Compound; Space group; observed; Method; Result
LuCd₄O(BO₃)₃; Cm, monoclinic; -; r2SCAN; "shear modulus 42 GPa; Young's modulus 113 GPa"
Y₃Au₃Bi₄; I4̄3d, cubic; -; r2SCAN+rVV10; "shear modulus 39.0 GPa; Young's modulus 101 GPa; Poisson ratio 0.29; density 11 g/cm³; hydrostatic bulk modulus 80.7 GPa; universal anisotropy index 0.00"
α-Zn3P2; P42/nmc; Young's modulus 98 GPa (polycrystal, ultrasonic wave velocities), density 4.55 g/cm³ (288 to 298 K); r2SCAN; "shear modulus 39.4 GPa; Young's modulus 100 GPa; Poisson ratio 0.27; density 4.69 g/cm³; hydrostatic bulk modulus 73.6 GPa; universal anisotropy index 0.26"
ordered WTe₁.₅Se₀.₅; Pm, monoclinic; -; r2SCAN+rVV10; "shear modulus 23.7 GPa; Young's modulus 59.6 GPa; Poisson ratio 0.26; density 9.00 g/cm³; hydrostatic bulk modulus 27.1 GPa; universal anisotropy index 7.7"
NiPd₆Ga; Cmmm, orthorhombic; -; r2SCAN; "shear modulus 48.4 GPa; Young's modulus 132 GPa; Poisson ratio 0.37; density 11 g/cm³; hydrostatic bulk modulus 168 GPa; universal anisotropy index 1.3"
4H-silicon carbide; -; "Young's modulus 480 GPa (4H, single crystal, 298 K, p-type layer, doubly-clamped beams, resonant beam frequency), Poisson's ratio 0.14 (4H), density 3.2 g/cm³ (4-layer polytype, ceramic, sintered, mixed 4H/6H, powder with 1.69 wt% O), bulk modulus 220 GPa (4H, 300 K, adiabatic, from measured elastic constants); SiC (phase not stated): shear modulus 170 GPa (polycrystal, 298 K)"; r2SCAN; "shear modulus 202 GPa; Young's modulus 468 GPa; Poisson ratio 0.16; density 3.22 g/cm³; hydrostatic bulk modulus 228 GPa; universal anisotropy index 0.12"
HfTiCSe; P6̄m2, hexagonal; -; r2SCAN; "shear modulus 120 GPa; Young's modulus 290 GPa; Poisson ratio 0.21; density 8.97 g/cm³; hydrostatic bulk modulus 167 GPa; universal anisotropy index 0.05"
RbNdO₂; R3̄m, rhombohedral; -; r2SCAN; "shear modulus 43.5 GPa; Young's modulus 110 GPa; Poisson ratio 0.26; density 5.75 g/cm³; hydrostatic bulk modulus 75.8 GPa; universal anisotropy index 0.78"